DFT results

cadmium zirconate (CdZrO3) (R3c) by r2SCAN -> cell volume (hexagonal axes) 389.7 Å³, number of atoms in the cell 30, volume per atom 12.99 Å³
Al1 B2 P2 Sb1 (P3m1) by LDA -> cell volume (6 atoms) 97.56 Å³
Cs1 K1 Mn1 Se4 (Cc) by r2SCAN -> cell volume (28 atoms) 965.7 Å³
LaNi2 (P6/mmm) by r2SCAN -> cell volume 57.42 Å³, number of atoms in the cell 3
TlBiS2 (P-6m2) by r2SCAN -> cell volume (Z = 1) 122.7 Å³, volume per atom 30.68 Å³
Al1 Re3 (Fm-3m) by PBEsol -> cell volume (16 atoms) 228.7 Å³
Ag1 Cu2 Mg3 (P-3m1) by AM05 -> cell volume (6 atoms) 95.61 Å³
Ca1 Fe1 La2 O6 (R-3) by PET-OMat-S (machine-learned potential) -> cell volume (hexagonal axes) 402.0 Å³, number of atoms in the cell 30
As1 Br1 Hg3 O4 (P2_13) by r2SCAN -> cell volume 620.3 Å³, number of formula units Z 4, volume per atom 17.23 Å³
ordered In0.5Ga0.5P (P3m1) by PET-OMat-S+D3(BJ) (machine-learned potential) -> cell volume 182.8 Å³, number of atoms in the cell 8
aluminum orthoarsenate (AlAsO4) (P3_121) by r2SCAN -> cell volume (18 atoms) 247.1 Å³, volume per atom 13.73 Å³
Al3 Ni1 O5 (P2/m) by r²SCAN+U -> cell volume (36 atoms) 389.9 Å³
S4 Sb1 V1 (P-6m2) by PBE+D3(BJ) -> cell volume (Z = 1) 115.5 Å³
La1 Na1 Se2 (R-3m) by PBEsol -> cell volume (hexagonal axes) 332.3 Å³, number of formula units Z 3
MgBeZn4S6 (P3m1) by r2SCAN -> cell volume 230.5 Å³, number of formula units Z 1
Ir1 Sb1 Sr1 (P2_13) by r2SCAN -> cell volume 329.3 Å³, number of atoms in the cell 12
Fe1 Ni1 Pt1 (P3m1) by PBEsol -> cell volume 37.71 Å³, number of atoms in the cell 3, volume per atom 12.57 Å³
OsP3 (P21/c) by r2SCAN -> cell volume (16 atoms) 245.6 Å³
Al1 Ge2 Na1 O6 (R3) by r2SCAN -> cell volume (hexagonal axes, Z = 3) 285.6 Å³
C1 Si3 (P-4m2) by PBEsol -> cell volume (Z = 1) 58.17 Å³
F6 Hg1 Li2 Mg1 (P4/mmm) by r²SCAN+D3(BJ) -> cell volume 152.6 Å³, number of atoms in the cell 10
Pt1 Si2 Y2 (C2/m) by r2SCAN -> cell volume (Z = 4) 399.6 Å³, volume per atom 19.98 Å³
orthorhombic osmium diboride (Pmmn) by PBEsol, at 300 K with vibrations, on the crystal relaxed again in that -> cell volume 54.78 Å³, number of atoms in the cell 6, volume per atom 9.130 Å³
wurtzite aluminum monophosphide (P6_3mc) by LDA -> cell volume 80.16 Å³, number of atoms in the cell 4